| Crystal | Space group | Functional | Result |
|---|---|---|---|
| SnS | Pnma | HSEsol | volume of the unit cell 189.9 Å³; number of atoms in the cell 8 |
| CoAs2 | Pa-3 | r²SCAN | cell volume V 186.6 Å³; number of formula units Z 4 |